{"formula": "Be₂BiP₃Sn₂", "sg": "C2", "xc": "PET-MAD-S 1.6 (machine-learned potential)", "cell volume [Å³]": 355.0, "number of formula units Z": 2, "volume per atom [Å³]": 22.19}
{"formula": "ordered Ta₀.₅Nb₀.₅S₂", "sg": "R3m", "xc": "DFT-LDA", "cell volume (hexagonal axes, 18 atoms) [Å³]": 317.1, "volume per atom [Å³]": 17.61}
{"formula": "Pt₂SnU₂", "sg": "P4/mbm", "xc": "GGA-PBEsol", "cell volume [Å³]": 211.9, "number of formula units Z": 2}
{"formula": "Cd₄Hg₂SeTe₅", "sg": "P3m1", "xc": "PET-MAD-S 1.6 (machine-learned potential)", "cell volume [Å³]": 411.2, "number of formula units Z": 1}
{"formula": "Ba₂HfN₄Nb", "sg": "P4mm", "xc": "r²SCAN", "cell volume (Z = 1) [Å³]": 139.8}
{"formula": "HgS₂", "sg": "Pa3̄", "xc": "WC", "cell volume [Å³]": 261.9, "number of formula units Z": 4, "volume per atom [Å³]": 21.82}
{"formula": "ordered ZnSe₀.₅Te₀.₅", "sg": "I4̄2m", "xc": "Stillinger-Weber (force field)", "cell volume [Å³]": 818.6, "number of atoms in the cell": 32}
{"formula": "C12H16S2", "sg": "Pc", "xc": "r²SCAN+rVV10", "cell volume [Å³]": 556.8, "number of atoms in the cell": 60}
{"formula": "Ag₂CsKO₂", "sg": "Immm", "xc": "DFT-LDA", "cell volume (24 atoms) [Å³]": 553.2}
{"formula": "Co₂Fe₂Rh", "sg": "R3̄m", "xc": "r²SCAN", "cell volume (hexagonal axes) [Å³]": 181.8, "number of atoms in the cell": 15}
{"formula": "PdAu2In", "sg": "Fm-3m", "xc": "r²SCAN-L", "cell volume (16 atoms) [Å³]": 288.7}
{"formula": "CdLa₂Mg₄Pt", "sg": "Amm2", "xc": "r²SCAN", "cell volume [Å³]": 401.0, "number of atoms in the cell": 16}